Simulation summary

* ZrSn2SSe5 (space group P3m1), In incorporated on the Sn sublattice (In_Sn) (site 2 of 2), substituted fraction x = 1/8: r²SCAN+rVV10 (remark: doubtful: it includes the strain energy of another functional's geometry) ΔE_sub 0.36 eV
* W2GeSi3 (space group Cmmm), Nb incorporated on the W sublattice (Nb_W) (next to 10 Si), substituted fraction x = 1/8: PET-MAD-S 1.6 (machine-learned potential) ΔE_sub -0.55 eV
* Ga3BP3Sb (space group Pmm2), N substituting for P (site 3 of 3), 1 in 12: PET-OMat-S (machine-learned potential) ΔE_sub 0.55 eV
* cubic double perovskite Ba2NaOsO6, Rb incorporated on the Ba sublattice (Rb_Ba), substituted fraction x = 1/8: DFT-r2SCAN (remark: doubtful: it includes the strain energy of another functional's geometry) ΔE_sub 3.29 eV
* SrMg2Sb2 (space group P-3m1), Cd incorporated on the Mg sublattice (Cd_Mg), substituted fraction x = 1/12: DFT-PBEsol ΔE_sub 0.61 eV
* alpha-Si3N4, B incorporated on the Si sublattice (B_Si) (site 2 of 2), substituted fraction x = 1/12: WC (remark: doubtful: it includes the strain energy of another functional's geometry) ΔE_sub 2.27 eV
* Y2Ni2SiTe (space group R3m), La incorporated on the Y sublattice (La_Y) (site 1 of 2), substituted fraction x = 1/8: rev-vdW-DF2 ΔE_sub 0.50 eV
* TaMoS2Se2 (space group P-6m2), I incorporated on the Se sublattice (I_Se), substituted fraction x = 1/8: PET-OMat-S (machine-learned potential) (remark: doubtful: it includes the strain energy of another functional's geometry) ΔE_sub 1.15 eV
* NaSn2As2 (space group R-3m), Pb incorporated on the As sublattice (Pb_As), substituted fraction x = 1/14: DFT-PBEsol (remark: doubtful: it includes the strain energy of another functional's geometry) ΔE_sub 1.00 eV
* Cu2SeBr (space group R3m), Cl incorporated on the Br sublattice (Cl_Br), substituted fraction x = 1/7: PET-OMAD-S (machine-learned potential) ΔE_sub -0.17 eV
* chalcopyrite CuGaSe2 (space group I-42d), Ni incorporated on the Cu sublattice (Ni_Cu), substituted fraction x = 1/8: MACE-MPA-0 (machine-learned potential) ΔE_sub 0.52 eV
* SnSiGe2 (space group R3m), In incorporated on the Si sublattice (In_Si) (site 2 of 2), substituted fraction x = 1/8: DFT-r2SCAN (remark: doubtful: it includes the strain energy of another functional's geometry) ΔE_sub 0.13 eV